Computed values

TlO₂H [Pnma, #62]
functional: a fit to the RPA's screening (on r²SCAN's bands)
range-separation parameter: 1.30 Å⁻¹